With r2SCAN+rVV10, we obtain for Zn (0001)/SrO-terminated SrTiO3 (001) (cubic perovskite structure) an interfacial distance of 2.75 angstrom.
Calculations on Ti (0001)/Sc2O3 (110) (bixbyite structure) with r2SCAN+rVV10 yield an interfacial distance of 1.36 angstrom.